Calculated properties

## orthorhombic Sc6IrGa2 (Immm)
DFT (r2SCAN) results
energy above hull: 76 meV/atom
cohesive energy: 4.71 eV/atom
states at Fermi level: 0.50 per eV per atom
unenhanced Sommerfeld coefficient: 10.62 mJ/(mol K²)
density: 5.44 g/cm³
formation energy with spin-orbit coupling: -0.603 eV/atom

## orthorhombic Sr2PtGe3 (Pmm2)
DFT (r2SCAN) results
energy above hull: 30 meV/atom
cohesive energy: 4.28 eV/atom
states at Fermi level: 0.34 per eV per atom
unenhanced Sommerfeld coefficient: 4.80 mJ/(mol K²)
density: 6.58 g/cm³
formation energy with spin-orbit coupling: -0.787 eV/atom

## orthorhombic Ca3Zn2In9 (Immm)
DFT (r2SCAN) results
energy above hull: 55 meV/atom
cohesive energy: 2.54 eV/atom
states at Fermi level: 0.35 per eV per atom
unenhanced Sommerfeld coefficient: 11.6 mJ/(mol K²)
density: 6.11 g/cm³

## orthorhombic MgIn2Ga4 (Cmmm)
DFT (r2SCAN) results
energy above hull: 86 meV/atom
cohesive energy: 2.54 eV/atom
states at Fermi level: 0.36 per eV per atom
unenhanced Sommerfeld coefficient: 5.88 mJ/(mol K²)
density: 6.16 g/cm³

## triclinic NaYbP2S6 (P-1)
DFT (r2SCAN) results
energy above hull: 0.0 meV/atom
cohesive energy: 3.74 eV/atom
states at Fermi level: 0.53 per eV per atom
unenhanced Sommerfeld coefficient: 12.4 mJ/(mol K²)
density: 3.31 g/cm³
formation energy with spin-orbit coupling: -0.988 eV/atom

## monoclinic RbAm(NH2)3 (C2/c)
DFT (r2SCAN) results
energy above hull: 40 meV/atom
cohesive energy: 3.34 eV/atom
states at Fermi level: 0.09 per eV per atom
unenhanced Sommerfeld coefficient: 2.3 mJ/(mol K²)
density: 4.38 g/cm³
formation energy with spin-orbit coupling: -0.476 eV/atom

## SrY3In2 (Pmc21)
DFT (r2SCAN) results
energy above hull: 56 meV/atom
cohesive energy: 3.60 eV/atom
states at Fermi level: 0.52 per eV per atom
unenhanced Sommerfeld coefficient: 7.38 mJ/(mol K²)
density: 5.36 g/cm³

## Sr2Ir4GeSb3 (P-4m2)
DFT (r2SCAN) results
energy above hull: 44 meV/atom
cohesive energy: 4.95 eV/atom
states at Fermi level: 0.40 per eV per atom
unenhanced Sommerfeld coefficient: 9.3 mJ/(mol K²)
density: 10.83 g/cm³
formation energy with spin-orbit coupling: -0.571 eV/atom